## Pr$_{3}$AsS$_{5}$Cl$_{2}$ (Cc), 600 K
r²SCAN results
a-axis phonon thermal conductivity κ$_{ph}$: 0.57 W m-1 K-1
lattice thermal conductivity along the b axis: 0.62 W m-1 K-1
phonon thermal conductivity parallel to c: 0.74 W m-1 K-1